Calculations on MgLaSn (space group I4/mmm) with HSE06 yield a calculated E_gap of 0.00 eV.

With r²SCAN+rVV10, we obtain for hexagonal aluminum nitride (11-20) on tetragonal hafnium oxide (100) an ideal work of separation (W_sep) of 1.93 J m⁻², a smallest cross-interface atomic separation of 1.80 angstrom and a dipole potential step across the interface of 1.11 eV.

With MACE-MPA-0 (machine-learned potential), we obtain for MgZnPt2O6 (space group R3) a speed of sound (shear waves, polycrystal) of 2.725 km/s and a Debye characteristic temperature from elastic data of 410.4 K.

With r2SCAN, we obtain for ScHfNi4 (space group F-43m) a dip position in the reflection spectrum of 420 nm and a reflectance at the local minimum of the reflection spectrum of 50 %.

With r2SCAN, we obtain for CuBC4N4 (space group P-43m) (-2.4% biaxial strain in the (001) plane, other dimensions held) (remark: without LO-TO splitting) a highest Γ-point phonon frequency of 2355 cm^-1.

Calculations on BaCdCoF6 (space group P-31c) with r²SCAN+U yield a minimum cobalt–fluorine bond distance d_min of 2.05 angstrom, a minimum cadmium–fluorine bond distance d_min of 2.23 angstrom and a minimum barium–fluorine bond distance d_min of 2.61 angstrom.

With r2SCAN, we obtain for Sc2Rh12P7 (space group P-6) a volume-normalised absorption cross-section of a small spherical particle in water over 400–700 nm of 12 μm²/μm³ and a volume-normalised absorption cross-section of a small spherical particle in water over 700–1350 nm of 5.1 μm²/μm³.

Calculations on SrCuVTe3 (space group P21/m) with r²SCAN+rVV10 yield a Sr-4d N(EF) per eV per Sr atom of 0.075, a Cu-3d N(EF) per eV per Cu atom of 0.18, a V-3d N(EF) per eV per V atom of 1.57, a Te-5s N(EF) per eV per Te atom of 0.005 and a Te-5p N(EF) per eV per Te atom of 0.30.

Calculations on Th4UO10 (space group R-3m) with r²SCAN+U yield a minimum uranium–oxygen bond distance d_min of 2.37 angstrom and a minimum thorium–oxygen bond distance d_min of 2.42 angstrom.

With r2SCAN, we obtain for YTaSn (space group P4/nmm) a magnetic moment per atom of 0.20 μB/atom.

Calculations on L12 TaRh3 (-2.4% uniaxial strain parallel to [001]) with HISS+SOC yield a minimum optical phonon frequency ω_min at the Γ point (imaginary modes negative) of 130.6 cm^-1.

With r²SCAN+rVV10, we obtain for CsYUSe5 (space group Cmcm) a calculated smallest direct gap of 0.78 eV and a calculated Eg^SOC of 0.52 eV.

Calculations on spinel CdAl2S4 (space group Fd-3m) with r2SCAN yield a cadmium 4d occupation number per atom of 10, a band center ε_4d − E_VBM of occupied Cd states of -7.62 eV, an aluminum 3p occupation number per atom of 1.7, a sulfur 3p occupation number per atom of 4.8 and a band center ε_3p − E_VBM of occupied S states of -2.29 eV.

With LDA, we obtain for Ir2CuAl4 (space group R-3m) (remark: doubtful: it includes the strain energy of another functional's geometry) a formation energy per atom of -0.71 eV atom⁻¹.

Calculations on SrNbF7 (space group P21/m) with r2SCAN yield an electron effective mass at 2° from the normal to the ab plane of 10 m_e and an effective mass of electrons along the crystallographic b axis of 22 m_e.

With r2SCAN, we obtain for Ba2NiSn3 (space group Fmmm) an unscreened Drude plasma frequency ħω_p of 2.57 eV, a lowest of the three principal unscreened plasma energies of 1.37 eV, a lowest plasmon frequency of 10.41 eV, a percentage of solar radiation absorbed by an opaque slab of 56 %, a fraction of daylight transmitted by a 10-nm-thick film of 37 % and a spectral extent of optical hyperbolicity of 0.00 eV.

Calculations on Ge on B's site in Li3BO3 (space group P21/c) with r²SCAN with HSE06 band edges (remark: further charges may be stable) yield a transition level ε(+1/-1) measured from the VBM of 4.02 eV and a transition level ε(+1/-1) measured down from the CBM of 3.25 eV.

With r²SCAN+rVV10, we obtain for Cs2ZnI2Br2 (space group Ama2) a calculated E_gap of 4.24 eV.

With HSE06, we obtain for TlVO2(SO4)·3H2O (space group P21) a calculated E_gap of 4.07 eV.

With HSE06, we obtain for Ag2CdGeS4 (space group Pna21) a volume per atom of 23.3 Å3/atom.

Calculations on Ca2Ag5Al5 (space group Amm2) with r2SCAN yield an average Bader volume per Ca atom of 15.8 Å³, an average Bader volume per Ag atom of 28.2 Å³ and an average Bader volume per Al atom of 14.1 Å³.

Calculations on NbPt5 (space group Cmmm) with r2SCAN yield a Nb-4d N(EF) per eV per Nb atom of 0.72 and a Pt-5d N(EF) per eV per Pt atom of 0.65.

Experiment gives Cs (Im-3m) a C44 of 1.48 GPa (bcc, single crystal, 78 K). Calculations on Cs (space group Im-3m) with MS2 (remark: from a calculation that gave no moduli) yield a stiffness matrix element C44 of 1.4 GPa and a stiffness matrix element C66 of 1.4 GPa.

With r2SCAN, we obtain for the (10-10) surface of CsSb(PO4)2 (space group P-3) (ending in O (out of PO2) over PO (out of PO2) and O) a shift of the outer O atoms toward the vacuum, relative to the slab midplane of -1.20 angstrom.

With r2SCAN, we obtain for CaVO(AsO4) (space group P21) a minimum arsenic–oxygen bond distance d_min of 1.68 angstrom, a minimum vanadium–oxygen bond distance d_min of 1.86 angstrom and a minimum calcium–oxygen bond distance d_min of 2.24 angstrom.

Calculations on MgHg3Se3Te (space group Amm2) with PET-OMat-S (machine-learned potential) yield a volume per atom of 31.4 Å3/atom.

Calculations on SrP3 (space group C2/m) with HSE06 + SOC yield a S (undoped, 600 K) of -181 μV K⁻¹ and a S (undoped, 900 K) of -144 μV K⁻¹.

With r2SCAN, we obtain for Y2MnPt3Ga4 (space group P-4m2) a minimum platinum–gallium bond distance d_min of 2.46 angstrom, a minimum manganese–gallium bond distance d_min of 2.55 angstrom and a minimum yttrium–platinum bond distance d_min of 3.14 angstrom.

With r²SCAN+rVV10, against HSE06's band edges, we obtain for Zn on Al's site in Sr3AlSb2P (space group Cmce) a zinc acceptor ionization energy of 0.24 eV and a min(ET − EV, EC − ET) for the deepest defect level of 0.24 eV.

With r²SCAN+D3(BJ), we obtain for C8H9NSe (space group P-1) (pressure: 0.5 GPa) a calculated direct band gap of 2.255 eV.

Calculations on BaY5Zn6 (space group Cmmm) with r2SCAN yield an intraband plasma frequency of 2.87 eV, a root-mean-square Fermi velocity of 3.27 ×10⁵ m/s, a λ × ρ0 of 21.5 ×10⁻¹⁶ Ω m², a lowest Drude plasma frequency of 2.56 eV, a maximum Drude plasma frequency of 3.14 eV and a resistivity × MFP along the best axis of 18.0 ×10⁻¹⁶ Ω m².

Calculations on Na3Sr2PaO6 (space group C2/m) with r²SCAN + SOC yield a spin splitting of the valence band of 0.00 meV, a valence-band spin-splitting strength αv of 0.00 eV Å, a spin-orbit-induced spin splitting in the conduction band of 0.00 meV and a linear spin-splitting coefficient of the conduction band of 0.00 eV Å.